Simulation summary

tetragonal Ba-Au-Ga-Sn compound BaAu2GaSn in P4/nmm, tetragonal by DFT-r2SCAN → convex hull distance ΔE_hull 3 meV/atom, E_coh 3.63 eV per atom, density of states at the Fermi level 0.46 per eV per atom, band value of the electronic specific heat coefficient 5.35 mJ/(mol K²), crystal density 9.73 g/cc, ΔE_f with SOC -0.642 eV per atom
orthorhombic Zr-Zn-Ga compound Zr3Zn2Ga in Cmmm, orthorhombic by DFT-r2SCAN → convex hull distance ΔE_hull 58 meV/atom, E_coh 4.21 eV per atom, density of states at the Fermi level 0.61 per eV per atom, band value of the electronic specific heat coefficient 8.70 mJ/(mol K²), crystal density 7.12 g/cc